Q: What does SG4 give for orthorhombic ordered Mo0.5W0.5O3 [Cmm2, no. 35] (remark: doubtful: the cell and its end members may not have kept one structure)?
A: The energy of mixing from WO3 and MoO3 in the P-421m structure is 4.275 meV/atom.